Ba5Ge3 in I4/mcm by DFT-r2SCAN -> crystallographic density D_x 4.92 g cm⁻³, ΔE vs. competing phases 23 meV per atom, crystal binding energy relative to isolated atoms 3.36 eV/atom, Fermi-level density of states 0.32 per eV per atom